Computed values

DFT (PBEsol) run on chalcopyrite AgAlS₂ finished: cell volume V = 330.7 Å³, number of atoms in the cell = 16
MS2 run on Mg3SnSe2Te2 (Pmmm) finished: unit cell volume (8 atoms) = 198.9 Å³
r2SCAN meta-GGA run on Cu₇Au₆ (R3̄m) finished: volume of the unit cell (hexagonal axes, 39 atoms) = 558.5 Å³, volume per atom = 14.32 Å³
r2SCAN meta-GGA run on Os₄ZnAl₆Si (P4mm) finished: cell volume (12 atoms) = 163.3 Å³
r2SCAN+rVV10 run on In₂GeSe₅ (Pnma) finished: volume of the unit cell = 920.3 Å³, number of atoms in the cell = 32, volume per atom = 28.76 Å³
DFT (PBEsol) run on HfSnGe4Si2O16 (Cm) finished: volume of the unit cell = 466.4 Å³, number of atoms in the cell = 48
PET-OMat-S (machine-learned potential) run on CdMg₃O₄ (P4̄m2) finished: cell volume = 106.8 Å³, number of formula units Z = 1
r2SCAN+rVV10 run on SrI₂ (Pnma) finished: unit cell volume = 458.0 Å³, number of atoms in the cell = 12